Calculations on RuAgP (P4/nmm) with r2SCAN meta-GGA yield a mean imaginary part of the interband dielectric function from 800 to 2500 nm of 6.5.